DFT results

DFT-r2SCAN run on Rb2PbP2O7 (space group C2/c) finished: rubidium 4p occupation number per atom = 6.0, occupied Rb 4p band center relative to the valence band maximum = -9.08 eV, lead 6s occupation number per atom = 1.9, occupied Pb 6s band center relative to the valence band maximum = -4.86 eV, lead 6p occupation number per atom = 0.8, occupied Pb 6p band center relative to the valence band maximum = -4.17 eV
DFT-r2SCAN run on Ti4Mo (space group C2/m) (remark: doubtful) finished: intrinsic resistivity at 300 K = 80.2 uOhm cm; vs measured: Ti0.8Mo0.2 (alloy, Im-3m): resistivity 118 μΩ cm (298 K)
r2SCAN with HSE06 band edges run on Hf2ON2 (space group I4/mmm), Si_N finished: (2+/+) double donor level above the valence band = 2.36 eV, (2+/+) double donor level below the conduction band = 0.66 eV
r2SCAN with HSE06 band edges run on MgZrN2 (space group I4_1/amd), N_i (remark: further charges may be stable) finished: (0/-) acceptor level above the valence band = 1.23 eV, (0/-) acceptor level below the conduction band = 0.36 eV
DFT-r2SCAN run on CsMgCoH6 (space group P312) finished: effective mass of holes in the a–b plane = 33 mₑ
DFT-r2SCAN run on amorphous Si0.8Zr0.2O2 on GaN (remark: a learned potential made the glass) finished: density ρ of the insulating film = 2.627 g/cm^3, insulator's high-frequency relative permittivity ε_∞ = 2.398
DFT-r2SCAN run on SmTb2YN4 (space group P2/m) finished: electron density-of-states effective mass = 0.51 mₑ, effective conduction band density of states (300 K) = 9.1e+18 per cm³, CB1–CB2 separation = 0.00 eV, effective mass of a hole (m*_h) = 0.49 mₑ, hole density-of-states effective mass = 1.0 mₑ, VB effective density of states at 300 K = 2.6e+19 per cm³
r2SCAN with HSE06 band edges run on Sn3O4 (space group P4_2/mbc), N_O, Wyckoff position 8h (0.1, 0.62, 0), at the chemical potential limit most favourable to the defect (remark: further charges may be stable) finished: formation energy (E_F = E_g/2) = 1.40 eV
DFT-HSE06 run on RbNa2InBr4 (space group P2/m) finished: calculated energy band gap = 3.50 eV
DFT-r2SCAN run on V4InC2P (space group P-6m2) finished: bare intraband plasma frequency ħω_p = 3.11 eV, minimum Drude plasma frequency over polarization directions = 2.41 eV, first (lowest) plasmon energy = 17.93 eV, α_s (opaque sample) = 46 %, T_vis of a 10 nm film = 22 %, width of the hyperbolic region = 0.00 eV
PBEsol + spin-orbit coupling run on Pd5SnSi (space group P4/mmm) finished: ħω_max = 46 meV
DFT-HSE06 run on scheelite-type CaZnF4 finished: calculated min. direct gap = 7.84 eV
PET-OMAD-S (machine-learned potential) run on Na2Sb2SeS3 (space group R-3m) finished: VRH shear modulus G = 23.62 GPa, VRH Young's modulus = 59.17 GPa, maximum zone-centre vibrational frequency of the computational cell = 241.4 cm^-1, Hill-averaged Poisson ratio = 0.253, polycrystalline P-wave velocity = 4.140 km/s, v_t (polycrystal) = 2.381 km/s
r2SCAN+rVV10 run on Ca3EuBr8 (space group R-3m) finished: magnetic moment per atom = 0.58 Bohr magnetons per atom
r2SCAN+rVV10 run on BaPtSb2 (space group Cmcm) finished: electronic density of states at the Fermi level N(E_F) = 0.32 per eV per atom
DFT-r2SCAN run on Cs3CuF6 (space group C2/m) finished: volume = 20.4 Å³/atom